We ran HSE06 on Pt2La2O7 (Fd-3m) and found that its volume of the unit cell is 1154 Å³ and its number of formula units Z is 8.
We ran r2SCAN on Na2CoFeO4 (P2/m) and found that its volume of the unit cell is 79.44 Å³ and its number of formula units Z is 1.
When Mn3TiLa2B4 (C222) is calculated with PBEsol, the volume of the unit cell (20 atoms) is 279.7 Å³ and the volume per atom is 13.99 Å³.
We ran PBEsol on Sc3CrN4 (P2/c) and found that its volume of the unit cell is 166.4 Å³, its number of atoms in the cell is 16 and its volume per atom is 10.40 Å³.
When InWZr2 (P4/mmm) is calculated with PET-OMat-S (machine-learned potential), the volume of the unit cell is 82.94 Å³, the number of formula units Z is 1 and the volume per atom is 20.74 Å³.
When Au3TlS2 (C2/m) is calculated with PBE, the volume of the unit cell is 652.2 Å³ and the number of formula units Z is 4.
When K5HF4 (C2/m) is calculated with r2SCAN, the volume of the unit cell is 387.0 Å³ and the number of atoms in the cell is 20.
When LaVGe3 (P63/mmc) is calculated with PBE, the volume of the unit cell (Z = 2) is 195.3 Å³ and the volume per atom is 19.53 Å³.
We ran r2SCAN on Co2NiRu5 (I4/mmm) and found that its volume of the unit cell is 200.3 Å³ and its number of atoms in the cell is 16.
When GaZnAgTi (P4mm) is calculated with PET-OMAD-S (machine-learned potential), the volume of the unit cell is 61.17 Å³, the number of formula units Z is 1 and the volume per atom is 15.29 Å³.
We ran HSE06 on orthorhombic perovskite InBiO3 (Pna21) and found that its volume of the unit cell (Z = 4) is 283.5 Å³.
When Hf3CeO8 (Pm-3m) is calculated with r2SCAN, the volume of the unit cell is 135.4 Å³, the number of formula units Z is 1 and the volume per atom is 11.28 Å³.
We ran PBEsol on InCuSc (P63/mmc) and found that its volume of the unit cell (6 atoms) is 108.9 Å³.
When Co2Al2Si (P-3m1) is calculated with WC, the volume of the unit cell is 63.85 Å³ and the number of formula units Z is 1.
When AgSbOSe (P3m1) is calculated with MACE-MPA-0 (machine-learned potential), the volume of the unit cell (12 atoms) is 253.8 Å³.
We ran r2SCAN on Co4FeY (P-6m2) and found that its volume of the unit cell (Z = 1) is 84.06 Å³.
When Ta2WAl (P4/mmm) is calculated with HSE06, the volume of the unit cell is 67.06 Å³, the number of atoms in the cell is 4 and the volume per atom is 16.76 Å³.
When Fe2LaGe2 (I4/mmm) is calculated with r2SCAN, the volume of the unit cell (10 atoms) is 171.4 Å³.
When CoGe4 (Ccce) is calculated with HSE06, the volume of the unit cell (Z = 4) is 317.6 Å³.
When InSb-I is calculated with PET-OMAD-S (machine-learned potential), the volume of the unit cell is 276.8 Å³ and the number of formula units Z is 4.
We ran r2SCAN on Au (Im-3m) and found that its volume of the unit cell is 35.26 Å³ and its number of atoms in the cell is 2.
We ran PBEsol on Fe4Co3Ni (Cmmm) and found that its volume of the unit cell is 175.5 Å³, its number of atoms in the cell is 16 and its volume per atom is 10.97 Å³.
We ran PET-MAD-S 1.6 (machine-learned potential) on CdS (P3121) and found that its volume of the unit cell is 132.9 Å³ and its number of atoms in the cell is 6.
We ran PBEsol on SnPd4U (F-43m) and found that its volume of the unit cell (Z = 4) is 419.7 Å³.